DFT-r2SCAN gives Pt3Ga7 in Im-3m a CV at 50 K of 96 J/(mol K), a CV at 100 K of 182 J/(mol K), a CV at 200 K of 229 J/(mol K), a CV at 298 K of 240 J/(mol K), a CV at 600 K of 247 J/(mol K) and a CV at 1000 K of 249 J/(mol K).
DFT-r2SCAN gives MoCrRh4 in Amm2 a formation energy relative to the convex hull of 57 meV per atom, a crystal binding energy relative to isolated atoms of 5.31 eV atom⁻¹, a density of states at the Fermi energy of 0.89 per eV per atom, a bare Sommerfeld coefficient of 12.60 mJ/(mol K²) and a density of 11.17 g/cm^3.